Computed values

Compound	Symmetry	System	Functional	Remark	Result
KYIn2I6	#146	Br substituting for I (Br_I) (2-fold site), substituted fraction x = 1/18	hybrid DFT (HSE06)	-	lattice constant a 8.604 Å; unit cell dimension c 22.27 Å; mean dopant–nearest-neighbour distance 2.752 Å; volumetric strain based on volume per atom -0.917 %
Ag3Sr/ZrO2	-	-	r²SCAN with HSE06 band edges	a learned potential made the glass; doubtful	φBp 4.371 eV